At the r2SCAN+U level, Rb2TlCo2F7 (space group Imm2) shows an AFM ordering temperature (T_N) of 70 K, a mean-field ordering temperature of 132 K, a Weiss constant θ of -140 K, an energy width of the spin-wave spectrum of 23 meV and a highest magnon speed of 9.4 km s⁻¹. According to r²SCAN, tetragonal SrLaCuO4 (space group I4mm, no. 107) has an AFM ordering temperature (T_N) of 424 K, a mean-field ordering temperature of 842 K, a Weiss constant θ of -657 K, an energy width of the spin-wave spectrum of 423 meV and a highest magnon speed of 170 km s⁻¹. At the r²SCAN level, tetragonal BaGd2Mn2O7 (space group P42/mnm, no. 136) shows an AFM ordering temperature (T_N) of 353 K, a mean-field ordering temperature of 752 K, a Weiss constant θ of 155 K, an energy width of the spin-wave spectrum of 203 meV, a highest magnon speed of 3.1 km s⁻¹ and a slowest spin-wave velocity v_sw of 1.4 km s⁻¹. According to r2SCAN+U, orthorhombic BaV2O5 (space group Pmmn, no. 59) has an AFM ordering temperature (T_N) of 41 K, a mean-field ordering temperature of 105 K, a Weiss constant θ of 18 K, an energy width of the spin-wave spectrum of 78 meV and a highest magnon speed of 14 km s⁻¹. At the r2SCAN+U level, tetragonal Ca3Mn2Ge3O12 (space group I41/a, no. 88) shows an AFM ordering temperature (T_N) of 19 K, a mean-field ordering temperature of 29 K, a Weiss constant θ of 13 K, an energy width of the spin-wave spectrum of 6.3 meV and a highest magnon speed of 0.95 km s⁻¹. Measurements on it find a Néel temperature of 13.5 K (tetragonal garnet). At the r2SCAN+U level, tetragonal MgV2O4 (space group I41/a, no. 88) shows an AFM ordering temperature (T_N) of 60 K, a mean-field ordering temperature of 167 K, a Weiss constant θ of -59 K, an energy width of the spin-wave spectrum of 57 meV, a highest magnon speed of 11 km s⁻¹ and a slowest spin-wave velocity v_sw of 6.9 km s⁻¹. Measurements on MgV2O4 (Fd-3m) find a Néel temperature of 45 K. Measurements on MgV2O4 (spinel, Fd-3m) find a Curie-Weiss temperature of -600 K. According to r²SCAN, orthorhombic SrAg3F6 (space group Cmmm, no. 65) has an AFM ordering temperature (T_N) of 8.5 K, a mean-field ordering temperature of 11 K, a Weiss constant θ of 0.27 K, an energy width of the spin-wave spectrum of 10 meV, a highest magnon speed of 3.8 km s⁻¹ and a slowest spin-wave velocity v_sw of 0.93 km s⁻¹. At the r²SCAN level, VCo2Ga3 (space group P4/mmm) (remark: The state that began with all its spins parallel has moments of quite other sizes and reversed spins on V, and lies 45 meV per spin above this order in r2SCAN, which is far less than spins in those directions do in the model. So its spins don't follow the model, and none of these values can be relied on) shows an AFM ordering temperature (T_N) of 981 K, a mean-field ordering temperature of 1480 K, a Weiss constant θ of -991 K, an energy width of the spin-wave spectrum of 606 meV and a slowest spin-wave velocity v_sw of 120 km s⁻¹. According to r²SCAN, tetragonal Sc2ZrCo2 (space group P4/mbm, no. 127) has an AFM ordering temperature (T_N) of 188 K and a mean-field ordering temperature of 392 K. At the r2SCAN+U level, monoclinic Ni2Pt3O8 (space group C2/m, no. 12) shows an AFM ordering temperature (T_N) of 24 K, a mean-field ordering temperature of 37 K, a Weiss constant θ of -35 K, an energy width of the spin-wave spectrum of 10 meV, a highest magnon speed of 4.0 km s⁻¹ and a slowest spin-wave velocity v_sw of 2.6 km s⁻¹. At the r2SCAN+rVV10 level, Na2AgSnCl8 (space group P-1) shows an AFM ordering temperature (T_N) of 23 K, a mean-field ordering temperature of 33 K, a Weiss constant θ of -34 K, an energy width of the spin-wave spectrum of 17 meV, a highest magnon speed of 16 km s⁻¹ and a slowest spin-wave velocity v_sw of 4.4 km s⁻¹. According to r²SCAN, Cs2LiCr(CN)6 (space group P21/c) has an AFM ordering temperature (T_N) of 2.1 K, a mean-field ordering temperature of 3.2 K, a Weiss constant θ of -6.2 K, an energy width of the spin-wave spectrum of 0.81 meV, a highest magnon speed of 0.66 km s⁻¹ and a slowest spin-wave velocity v_sw of 0.27 km s⁻¹.